Computed values

Compound	Space group	Method	Result
Sn$_{3}$PtY	Cmmm	DFT-r2SCAN	average partial charge on yttrium by Bader partitioning 1.71 e; average partial charge on platinum by Bader partitioning -1.56 e; average partial charge on tin by Bader partitioning -0.05 e
AcSF	P4/nmm	DFT-r2SCAN	average partial charge on actinium by Bader partitioning 2.24 e; average partial charge on sulfur by Bader partitioning -1.38 e; average partial charge on fluorine by Bader partitioning -0.86 e
GaV$_{4}$C$_{2}$As	P$\bar{6}$m2	DFT-r2SCAN	average partial charge on vanadium by Bader partitioning 1.28 e; average partial charge on gallium by Bader partitioning -0.64 e; average partial charge on carbon by Bader partitioning -1.79 e; average partial charge on arsenic by Bader partitioning -0.92 e
Al$_{2}$Pd$_{8}$Si	C2/m	DFT-r2SCAN	average partial charge on palladium by Bader partitioning -0.61 e; average partial charge on aluminum by Bader partitioning 1.94 e; average partial charge on silicon by Bader partitioning 1.01 e
RhNiSrGe$_{2}$	I$\bar{4}$m2	DFT-r2SCAN	average partial charge on strontium by Bader partitioning 1.39 e; average partial charge on nickel by Bader partitioning -0.16 e; average partial charge on rhodium by Bader partitioning -0.69 e; average partial charge on germanium by Bader partitioning -0.27 e
Ca2Pd3P4	I4/mmm	DFT-r2SCAN	average partial charge on calcium by Bader partitioning 1.45 e; average partial charge on palladium by Bader partitioning -0.29 e; average partial charge on phosphorus by Bader partitioning -0.51 e
AlZn$_{3}$Ba$_{2}$	Cm	DFT-r2SCAN	average partial charge on barium by Bader partitioning 1.13 e; average partial charge on zinc by Bader partitioning -0.76 e; average partial charge on aluminum by Bader partitioning 0.01 e
Zn$_{2}$CuPt	I4/mmm	DFT-r2SCAN	average partial charge on platinum by Bader partitioning -1.02 e; average partial charge on copper by Bader partitioning 0.14 e; average partial charge on zinc by Bader partitioning 0.44 e
K3Ce2ThSe6	C2/m	r²SCAN+rVV10	average partial charge on potassium by Bader partitioning 0.79 e; average partial charge on cerium by Bader partitioning 1.73 e; average partial charge on thorium by Bader partitioning 2.18 e; average partial charge on selenium by Bader partitioning -1.34 e
epsilon-ZrH$_{2}$	I4/mmm	DFT-r2SCAN	average partial charge on zirconium by Bader partitioning 1.60 e; average partial charge on hydrogen by Bader partitioning -0.80 e
HfFr$_{2}$S$_{3}$	Cmcm	r²SCAN+rVV10	average partial charge on francium by Bader partitioning 0.82 e; average partial charge on hafnium by Bader partitioning 2.16 e; average partial charge on sulfur by Bader partitioning -1.27 e
Y6Rh2AuTe3	C2/m	r²SCAN+rVV10	average partial charge on yttrium by Bader partitioning 1.70 e; average partial charge on rhodium by Bader partitioning -2.17 e; average partial charge on gold by Bader partitioning -1.72 e; average partial charge on tellurium by Bader partitioning -1.39 e
InSb2S4I	C2/m	r²SCAN+rVV10	average partial charge on indium by Bader partitioning 1.43 e; average partial charge on antimony by Bader partitioning 1.26 e; average partial charge on sulfur by Bader partitioning -0.87 e; average partial charge on iodine by Bader partitioning -0.48 e
AuCa$_{5}$	Pnma	DFT-r2SCAN	average partial charge on gold by Bader partitioning -3.41 e
BaMgO2	Cmcm	DFT-r2SCAN	average partial charge on barium by Bader partitioning 1.50 e; average partial charge on magnesium by Bader partitioning 1.71 e; average partial charge on oxygen by Bader partitioning -1.61 e
EuSbO4	P21/c	DFT-r2SCAN	average partial charge on europium by Bader partitioning 2.14 e; average partial charge on antimony by Bader partitioning 3.09 e; average partial charge on oxygen by Bader partitioning -1.31 e
TiAuF$_{6}$	P$\bar{1}$	r²SCAN+U+rVV10	average partial charge on gold by Bader partitioning 1.32 e; average partial charge on titanium by Bader partitioning 2.57 e; average partial charge on fluorine by Bader partitioning -0.65 e
C10H10AgBF4N4S	P21212	r²SCAN+rVV10	average partial charge on fluorine by Bader partitioning -0.87 e
Sr2MnTeO6	P21/c	r²SCAN+U	average partial charge on strontium by Bader partitioning 1.64 e; average partial charge on manganese by Bader partitioning 1.59 e; average partial charge on tellurium by Bader partitioning 3.38 e; average partial charge on oxygen by Bader partitioning -1.37 e
Sc3TaRh12	P4/mmm	DFT-r2SCAN	average partial charge on scandium by Bader partitioning 1.61 e; average partial charge on tantalum by Bader partitioning 1.62 e; average partial charge on rhodium by Bader partitioning -0.54 e
Sn$_{13}$Sr$_{3}$	Amm2	DFT-r2SCAN	average partial charge on strontium by Bader partitioning 1.35 e; average partial charge on tin by Bader partitioning -0.31 e
UPb$_{2}$CaO$_{6}$	P2$_{1}$/c	DFT-r2SCAN	average partial charge on calcium by Bader partitioning 1.61 e; average partial charge on lead by Bader partitioning 1.38 e; average partial charge on uranium by Bader partitioning 2.94 e; average partial charge on oxygen by Bader partitioning -1.22 e
AlCa$_{2}$Li	Fm$\bar{3}$m	DFT-r2SCAN	average partial charge on lithium by Bader partitioning 0.83 e; average partial charge on calcium by Bader partitioning 1.24 e; average partial charge on aluminum by Bader partitioning -3.31 e
CuIr$_{2}$Ti$_{3}$	Cmmm	DFT-r2SCAN	average partial charge on titanium by Bader partitioning 1.48 e; average partial charge on iridium by Bader partitioning -1.78 e; average partial charge on copper by Bader partitioning -0.87 e
OsMo$_{2}$Ta$_{6}$	C2/m	DFT-r2SCAN	average partial charge on tantalum by Bader partitioning 0.47 e; average partial charge on molybdenum by Bader partitioning -0.51 e; average partial charge on osmium by Bader partitioning -1.84 e
PtAgNa$_{2}$O$_{4}$	P2/m	DFT-r2SCAN	average partial charge on sodium by Bader partitioning 0.87 e; average partial charge on silver by Bader partitioning 0.85 e; average partial charge on platinum by Bader partitioning 1.56 e; average partial charge on oxygen by Bader partitioning -1.04 e
InCuCa$_{4}$	C2/c	DFT-r2SCAN	average partial charge on calcium by Bader partitioning 1.19 e; average partial charge on copper by Bader partitioning -1.93 e; average partial charge on indium by Bader partitioning -2.85 e
Na2U2O7	C2/m	DFT-r2SCAN	average partial charge on sodium by Bader partitioning 0.91 e; average partial charge on uranium by Bader partitioning 3.00 e; average partial charge on oxygen by Bader partitioning -1.12 e
ZnFeP2O7	P21/c	r²SCAN+U	average partial charge on zinc by Bader partitioning 1.46 e; average partial charge on iron by Bader partitioning 1.57 e; average partial charge on phosphorus by Bader partitioning 3.89 e; average partial charge on oxygen by Bader partitioning -1.54 e
PdBaO$_{3}$	C2/m	DFT-r2SCAN	average partial charge on barium by Bader partitioning 1.63 e; average partial charge on palladium by Bader partitioning 1.41 e; average partial charge on oxygen by Bader partitioning -1.01 e
Ti$_{2}$MnS$_{6}$	C2/m	r²SCAN+rVV10	average partial charge on manganese by Bader partitioning 1.33 e; average partial charge on titanium by Bader partitioning 1.86 e; average partial charge on sulfur by Bader partitioning -0.84 e
ordered BaMg$_{0.5}$Zn$_{1.5}$	Cmcm	DFT-r2SCAN	average partial charge on barium by Bader partitioning 1.03 e; average partial charge on magnesium by Bader partitioning 0.35 e; average partial charge on zinc by Bader partitioning -0.80 e